Calculated properties

* cubic InY2Te4 [#227]: r²SCAN+rVV10 principal EFG component Vzz at the Y site -0.73 ×10²¹ V/m², asymmetry parameter of the electric field gradient at Y 0.00, principal EFG component Vzz at the In site 0.00 ×10²¹ V/m², principal EFG component Vzz at the Te site 24.5 ×10²¹ V/m², asymmetry parameter of the electric field gradient at Te 0.00
* rhombohedral Al2AgLa [#166]: DFT (r2SCAN) principal EFG component Vzz at the Al site 1.27 ×10²¹ V/m², asymmetry parameter of the electric field gradient at Al 0.06, abs(CQ) for Al 4.49 MHz, maximum aluminum nuclear quadrupole resonance (NQR) frequency 1.34 MHz
* Ba3Al2F12 [Pnnm]: DFT (r2SCAN) principal EFG component Vzz at the Al site -0.92 ×10²¹ V/m², asymmetry parameter of the electric field gradient at Al 0.31, abs(CQ) for Al 3.25 MHz, maximum aluminum nuclear quadrupole resonance (NQR) frequency 0.957 MHz
* orthorhombic Zn2Au2Y3Si4 [#71]: DFT (r2SCAN) principal EFG component Vzz at the Zn site -1.87 ×10²¹ V/m², asymmetry parameter of the electric field gradient at Zn 0.92, abs(CQ) for Zn 5.51 MHz, maximum zinc nuclear quadrupole resonance (NQR) frequency 1.47 MHz
* tetragonal Cu2NiMn [#139]: DFT (r2SCAN) principal EFG component Vzz at the Mn site 0.92 ×10²¹ V/m², asymmetry parameter of the electric field gradient at Mn 0.00, abs(CQ) for Mn 7.31 MHz, maximum manganese nuclear quadrupole resonance (NQR) frequency 2.19 MHz, principal EFG component Vzz at the Ni site -4.09 ×10²¹ V/m², asymmetry parameter of the electric field gradient at Ni 0.00
* tetragonal SnGaAuPdBa [#129]: DFT (r2SCAN) principal EFG component Vzz at the Sn site -15.4 ×10²¹ V/m², asymmetry parameter of the electric field gradient at Sn 0.00
* monoclinic PtSbP [#14]: DFT (r2SCAN) principal EFG component Vzz at the Sb site 10.6 ×10²¹ V/m², asymmetry parameter of the electric field gradient at Sb 0.86, abs(CQ) for Sb 139 MHz, maximum antimony nuclear quadrupole resonance (NQR) frequency 37.7 MHz, principal EFG component Vzz at the P site 2.85 ×10²¹ V/m², asymmetry parameter of the electric field gradient at P 0.40
* BaAg4S3 [Cmcm]: DFT (r2SCAN) principal EFG component Vzz at the Ba site -5.48 ×10²¹ V/m², asymmetry parameter of the electric field gradient at Ba 0.68, abs(CQ) for Ba 31.3 MHz, maximum barium nuclear quadrupole resonance (NQR) frequency 16.8 MHz
* monoclinic Zn11AgCa [#12]: DFT (r2SCAN) principal EFG component Vzz at the Ca site -0.48 ×10²¹ V/m², asymmetry parameter of the electric field gradient at Ca 0.70, abs(CQ) for Ca 0.471 MHz, maximum calcium nuclear quadrupole resonance (NQR) frequency 0.096 MHz, principal EFG component Vzz at the Ag site -1.46 ×10²¹ V/m², asymmetry parameter of the electric field gradient at Ag 0.04
* ScHfZr2P4 [P2/m]: DFT (r2SCAN) principal EFG component Vzz at the Sc site -0.25 ×10²¹ V/m², asymmetry parameter of the electric field gradient at Sc 0.41, abs(CQ) for Sc 1.34 MHz, maximum scandium nuclear quadrupole resonance (NQR) frequency 0.282 MHz, principal EFG component Vzz at the Hf site -2.49 ×10²¹ V/m², asymmetry parameter of the electric field gradient at Hf 0.34
* monoclinic NpBiK2S4 [#10]: r²SCAN+rVV10 principal EFG component Vzz at the Bi site 6.91 ×10²¹ V/m², asymmetry parameter of the electric field gradient at Bi 0.60, abs(CQ) for Bi 70.5 MHz, maximum bismuth nuclear quadrupole resonance (NQR) frequency 11.4 MHz
* monoclinic Sn2SiS4 [#14]: r²SCAN+rVV10 principal EFG component Vzz at the Si site 0.82 ×10²¹ V/m², asymmetry parameter of the electric field gradient at Si 0.44
* monoclinic Hf2Sc4C3S3 [#15]: DFT (r2SCAN) principal EFG component Vzz at the Hf site 5.00 ×10²¹ V/m², asymmetry parameter of the electric field gradient at Hf 0.08, abs(CQ) for Hf 408 MHz, maximum hafnium nuclear quadrupole resonance (NQR) frequency 87.3 MHz
* monoclinic AlIn2YS6 [#15]: r²SCAN+rVV10 principal EFG component Vzz at the Y site -5.47 ×10²¹ V/m², asymmetry parameter of the electric field gradient at Y 0.70, principal EFG component Vzz at the In site -10.2 ×10²¹ V/m², asymmetry parameter of the electric field gradient at In 0.44, abs(CQ) for In 191 MHz, maximum indium nuclear quadrupole resonance (NQR) frequency 31.4 MHz
* orthorhombic Cr6YGe6 [#38]: DFT (r2SCAN) principal EFG component Vzz at the Y site 2.19 ×10²¹ V/m², asymmetry parameter of the electric field gradient at Y 0.29
* Sc2Ni3Ru [R-3m]: DFT (r2SCAN) principal EFG component Vzz at the Sc site 0.92 ×10²¹ V/m², asymmetry parameter of the electric field gradient at Sc 0.00, abs(CQ) for Sc 4.87 MHz, maximum scandium nuclear quadrupole resonance (NQR) frequency 1.04 MHz, principal EFG component Vzz at the Ni site -2.37 ×10²¹ V/m², asymmetry parameter of the electric field gradient at Ni 0.54
* monoclinic Ni2SiP4O14 [#15]: r²SCAN+U principal EFG component Vzz at the Ni site -8.11 ×10²¹ V/m², asymmetry parameter of the electric field gradient at Ni 0.20, abs(CQ) for Ni 31.8 MHz, maximum nickel nuclear quadrupole resonance (NQR) frequency 16.0 MHz, principal EFG component Vzz at the Si site -1.42 ×10²¹ V/m², asymmetry parameter of the electric field gradient at Si 0.43
* triclinic C16H16O4S [#2]: r²SCAN+rVV10 principal EFG component Vzz at the S site -1.34 ×10²¹ V/m², asymmetry parameter of the electric field gradient at S 0.50, abs(CQ) for S 2.25 MHz, maximum sulfur nuclear quadrupole resonance (NQR) frequency 1.17 MHz
* rhombohedral NiTeF2 [#166]: r²SCAN+U+rVV10 principal EFG component Vzz at the F site -5.23 ×10²¹ V/m², asymmetry parameter of the electric field gradient at F 0.00
* triclinic C5H8BrIN2OS [#2]: r²SCAN+rVV10 principal EFG component Vzz at the Br site 40.3 ×10²¹ V/m², asymmetry parameter of the electric field gradient at Br 0.06, abs(CQ) for Br 301 MHz, maximum bromine nuclear quadrupole resonance (NQR) frequency 151 MHz
* cubic Ga4Ru4Sr3 [#217]: DFT (r2SCAN) principal EFG component Vzz at the Sr site -10.9 ×10²¹ V/m², asymmetry parameter of the electric field gradient at Sr 0.00, abs(CQ) for Sr 80.6 MHz, maximum strontium nuclear quadrupole resonance (NQR) frequency 13.4 MHz, principal EFG component Vzz at the Ru site -6.53 ×10²¹ V/m², asymmetry parameter of the electric field gradient at Ru 0.00
* rhombohedral In3Se [#166]: r²SCAN+rVV10 principal EFG component Vzz at the Se site 5.36 ×10²¹ V/m², asymmetry parameter of the electric field gradient at Se 0.00
* orthorhombic FeCoLiO4 [#74]: r²SCAN+U principal EFG component Vzz at the Li site 0.023 ×10²¹ V/m², asymmetry parameter of the electric field gradient at Li 0.28, abs(CQ) for Li 0.022 MHz, maximum lithium nuclear quadrupole resonance (NQR) frequency 0.011 MHz, principal EFG component Vzz at the Co site 1.02 ×10²¹ V/m², asymmetry parameter of the electric field gradient at Co 0.82
* trigonal TaCdSbO6 [#163]: DFT (r2SCAN) principal EFG component Vzz at the Sb site 2.89 ×10²¹ V/m², asymmetry parameter of the electric field gradient at Sb 0.00, abs(CQ) for Sb 37.9 MHz, maximum antimony nuclear quadrupole resonance (NQR) frequency 11.4 MHz, principal EFG component Vzz at the O site 6.43 ×10²¹ V/m², asymmetry parameter of the electric field gradient at O 0.76
* orthorhombic CuMg3Y [#65]: DFT (r2SCAN) principal EFG component Vzz at the Y site 1.32 ×10²¹ V/m², asymmetry parameter of the electric field gradient at Y 0.27, principal EFG component Vzz at the Cu site 1.35 ×10²¹ V/m², asymmetry parameter of the electric field gradient at Cu 0.84, abs(CQ) for Cu 7.18 MHz, maximum copper nuclear quadrupole resonance (NQR) frequency 3.99 MHz
* monoclinic MoTa3 [#11]: DFT (r2SCAN) principal EFG component Vzz at the Mo site -0.85 ×10²¹ V/m², asymmetry parameter of the electric field gradient at Mo 0.50, abs(CQ) for Mo 0.450 MHz, maximum molybdenum nuclear quadrupole resonance (NQR) frequency 0.129 MHz
* IrNb3S6 [P6322]: DFT (r2SCAN) principal EFG component Vzz at the S site 7.83 ×10²¹ V/m², asymmetry parameter of the electric field gradient at S 0.21, abs(CQ) for S 13.1 MHz, maximum sulfur nuclear quadrupole resonance (NQR) frequency 6.62 MHz
* monoclinic InScPb2Br8 [#10]: r²SCAN+rVV10 principal EFG component Vzz at the Pb site -9.14 ×10²¹ V/m², asymmetry parameter of the electric field gradient at Pb 0.45, principal EFG component Vzz at the Sc site 1.10 ×10²¹ V/m², asymmetry parameter of the electric field gradient at Sc 0.26, abs(CQ) for Sc 5.86 MHz, maximum scandium nuclear quadrupole resonance (NQR) frequency 1.25 MHz
* orthorhombic AlCoY [#62]: DFT (r2SCAN) principal EFG component Vzz at the Y site 4.86 ×10²¹ V/m², asymmetry parameter of the electric field gradient at Y 0.84, principal EFG component Vzz at the Co site -2.19 ×10²¹ V/m², asymmetry parameter of the electric field gradient at Co 0.83, abs(CQ) for Co 22.2 MHz, maximum cobalt nuclear quadrupole resonance (NQR) frequency 4.41 MHz
* rhombohedral CdRb2Cs2As2 [#166]: r²SCAN+rVV10 principal EFG component Vzz at the Cs site -0.084 ×10²¹ V/m², asymmetry parameter of the electric field gradient at Cs 0.00, abs(CQ) for Cs 0.0070 MHz, maximum cesium nuclear quadrupole resonance (NQR) frequency 0.0015 MHz, principal EFG component Vzz at the Rb site 6.93 ×10²¹ V/m², asymmetry parameter of the electric field gradient at Rb 0.00
* rhombohedral CrAuO2 [#166]: r²SCAN+U principal EFG component Vzz at the Cr site 2.34 ×10²¹ V/m², asymmetry parameter of the electric field gradient at Cr 0.00, abs(CQ) for Cr 8.50 MHz, maximum chromium nuclear quadrupole resonance (NQR) frequency 4.25 MHz, principal EFG component Vzz at the O site 5.49 ×10²¹ V/m², asymmetry parameter of the electric field gradient at O 0.00
* orthorhombic Al5Pt3La [#62]: DFT (r2SCAN) principal EFG component Vzz at the La site -10.4 ×10²¹ V/m², asymmetry parameter of the electric field gradient at La 0.16, abs(CQ) for La 52.0 MHz, maximum lanthanum nuclear quadrupole resonance (NQR) frequency 11.1 MHz